Simulation summary

Task: estimate the r2SCAN+rVV10 result for BiInS2 (R-3m).
Answer: fraction of incident sunlight absorbed by an opaque specimen 48 %, light transmittance τ_v of a 10 nm layer 13 %, bandwidth of hyperbolic dispersion 0.00 eV and absorptive part ε_2 of the interband dielectric function averaged from 800 to 2500 nm 13